Calculated properties

HgPd8Ge2 [C2/m] by SG4 (remark: doubtful: it includes the strain energy of another functional's geometry) => formation energy -0.38 eV/atom
Te0.47Ge0.21As0.18Se0.14 glass by r2SCAN with HSE06's shift (remark: a learned potential made the glass; this method failed a lab check: Tauc gap, between like materials) => calculated Tauc gap 0.770 eV
CoGeTe [Pbca], F incorporated on the Te sublattice (F_{Te}) by r2SCAN with HSE06 band edges => unpaired electrons (charge +1) 0.00, unpaired electrons (charge 0) 1
InCrTe3 [P21/m] by r2SCAN+rVV10 => largest spin moment within a sphere 3.20 μB
PbNaP3O9 [P-1] by r2SCAN shifted to the HSE06 gap + SOC => refractive index at long wavelengths 1.70, electronic permittivity 2.89, refractive index at 589 nm 1.72, birefringence at long wavelengths 0.040, birefringence at 589 nm 0.041, Abbe number 45
alpha-KNO3 [Pnma] by r2SCAN+rVV10 => shear modulus 10 GPa, Young's modulus 27 GPa; vs experiment: shear modulus 7.17 GPa, Young's modulus 18.9 GPa
HgCd2S2Te [Imm2] by PBEsol (remark: without LO-TO splitting) => highest zone-center phonon frequency 274 cm-1
baddeleyite-type HfO2, Al-Li pair (Al_{Hf}–Li_{i}) by HSE06 (remark: some electrons of Al_Hf–Li_i(-1) may be the host's own) => transition level above valence band (0/-1) 5.66 eV, transition level below conduction band (0/-1) 0.02 eV